Computed values

r²SCAN predicts that L10 CuNi has a zero-point lattice expansion ΔV/V of 0.58 % of volume, a mean atomic volume Vat (T = 300 K) of 11.04 Å^3/atom, a ρ(300 K) of 9.19 g/cc, a static-lattice bulk modulus of 190 GPa, a bulk modulus at 0 K of 185 GPa and a bulk modulus at 300 K of 179 GPa.

r2SCAN+rVV10 predicts that P4S6 in P21/m has a ⟨V_Bader⟩(P) of 15.2 Å³ and a ⟨V_Bader⟩(S) of 29.1 Å³.

r²SCAN gives Ti2WPd in P4/mmm a Ti 3d orbital occupancy per atom of 2.8, an occupied Ti 3d band center relative to the Fermi level of -1.93 eV, a W 5d orbital occupancy per atom of 5.2, an occupied W 5d band center relative to the Fermi level of -1.97 eV, a Pd 4d orbital occupancy per atom of 9.2 and an occupied Pd 4d band center relative to the Fermi level of -3.93 eV.

r²SCAN predicts that FrInSn in P4/nmm has a computed energy gap of 0.00 eV.

HSE06 predicts that amorphous As-Se-Ge-Te (28.4 at.% Se, 22 at.% Ge and 11.6 at.% Te, balance As) (remark: a learned potential made the glass) has a computed Eg (without band tails) of 1.669 eV.

r²SCAN gives monoclinic As6CdHfO24Sc4 in No. 8 a bulk modulus B0 of 160 GPa.

r2SCAN+rVV10 gives rhombohedral GeScTe3 in No. 148 a bulk modulus B0 of 26 GPa.

HSE06 predicts that Y2O2(SO4) in I-42m has a computed energy gap of 7.04 eV.

r²SCAN predicts that tetragonal B2Ni9Si4 in No. 121 has a N_3d(EF) of Ni in states/(eV·Ni atom) of 0.37, a N_3p(EF) of Si in states/(eV·Si atom) of 0.22 and a N_2p(EF) of B in states/(eV·B atom) of 0.15.

r2SCAN+rVV10 predicts that Al(001)/LiF(110) (remark: this method failed a lab check: a work of adhesion's change between two substrates) has a work of separation of 0.410 J m⁻², a min(W_sep, 2γ_metal) of 0.411 J m⁻² and an angle of contact of 131 degrees.

r²SCAN predicts that monoclinic As4Hf2Pd4Zr in No. 6 has a C46 of 0.5 GPa.

HSE06 gives monoclinic MgO12Pu3Tl2 in No. 12 a computed minimum vertical gap between the valence and conduction bands of 2.58 eV.